crystal, symmetry, functional, result
ThCr2Si2-type BaRu2As2, I4/mmm, DFT (r2SCAN), unit-cell volume 214.9 Å³; number of atoms in the cell 10; volume per atom 21.49 Å³
Ge₅SiN₈, R3̄m, PET-MAD-S 1.6+D3(BJ) (machine-learned potential), "unit-cell volume (hexagonal axes, 42 atoms) 398.2 Å³"
Pd₃Ca, R3̄m, DFT (r2SCAN), "volume of the unit cell (hexagonal axes, 36 atoms) 658.1 Å³"
YAu3, Pmmn, HSEsol, unit cell volume 153.0 Å³; number of formula units Z 2
MoCaAs₂, P6₃/mmc, DFT (r2SCAN), cell volume V 161.7 Å³; number of formula units Z 2
BiIn₂Se, Cmmm, DFT (r2SCAN), unit cell volume (8 atoms) 223.8 Å³
YRh2Al10, Cmcm, DFT (r2SCAN), unit cell volume (Z = 4) 833.6 Å³
K2TiCl6, I4/m, DFT (r2SCAN), unit cell volume 476.3 Å³; number of atoms in the cell 18
Ba₂Si₃Ge, C2, DFT (PBEsol), unit cell volume (12 atoms) 305.7 Å³
AlNiTa, Amm2, DFT (r2SCAN), cell volume 333.8 Å³; number of formula units Z 8
IrGe₂, Fm3̄m, r2SCAN+rVV10, unit-cell volume (Z = 4) 205.2 Å³
Ga₂BaB₂O₇, R32, SevenNet-l3i5 (machine-learned potential), "volume of the conventional unit cell (hexagonal axes, 36 atoms) 580.6 Å³"
zirconium(IV) sulfide, P3̄m1, PBE+D3(BJ), unit-cell volume 65.37 Å³; number of atoms in the cell 3
PbSiGe₂, P4̄m2, DFT-LDA, volume of the conventional unit cell 97.97 Å³; number of atoms in the cell 4
HfScTe₄I, Pmm2, r2SCAN+rVV10, unit cell volume (Z = 1) 236.5 Å³
NiIn2, Fm-3m, vdW-DF3-opt1, volume of the conventional unit cell 230.4 Å³; number of atoms in the cell 12
Pt3TlInSe2, R-3m, DFT (PBE), "conventional cell volume (hexagonal axes, Z = 3) 503.4 Å³; volume per atom 23.97 Å³"
Au6As3Te2Se, Cm, DFT (PBEsol), volume of the conventional unit cell (Z = 2) 502.7 Å³; volume per atom 20.95 Å³
NbTaCaO₆, Cm, r2SCAN+rVV10, conventional cell volume 244.7 Å³; number of atoms in the cell 18
AgPtMg₂, P4/mmm, DFT (r2SCAN), conventional cell volume 67.12 Å³; number of atoms in the cell 4
TiHfZrSr₃O₉, Amm2, DFT (r2SCAN), unit cell volume (30 atoms) 401.9 Å³
Ag₅Pt₄, I4/mmm, EAM (force field), unit-cell volume (Z = 2) 280.9 Å³; volume per atom 15.61 Å³
Ce4CuIn3, P4/mmm, PET-OMat-S (machine-learned potential), unit cell volume (Z = 1) 203.6 Å³
Mg₅S₄Se, R3m, DFT-LDA, cell volume (hexagonal axes) 693.4 Å³; number of formula units Z 3
Pt8Cu, I4/mmm, EAM (force field), volume of the conventional unit cell 261.9 Å³; number of formula units Z 2
Ga₄PAs₃, Pmm2, PET-OMat-S (machine-learned potential), cell volume 184.3 Å³; number of formula units Z 1
WMo, Cmme, PET-OMAD-S (machine-learned potential), cell volume V 124.2 Å³; number of formula units Z 4
BiSrI, P4/nmm, DFT (PBE), unit cell volume (6 atoms) 218.8 Å³
Zn₃Hg₂CdSe₆, Cm, DFT (r2SCAN), volume of the unit cell 622.0 Å³; number of formula units Z 2
ZrKS₂, R3̄m, DFT (r2SCAN), cell volume V (hexagonal axes) 270.0 Å³; number of atoms in the cell 12
Pb₃Se₄, Pbam, DFT (r2SCAN), unit cell volume 428.0 Å³; number of atoms in the cell 14; volume per atom 30.57 Å³
SnNiLa, Pnma, DFT (PBEsol), unit-cell volume 258.1 Å³; number of formula units Z 4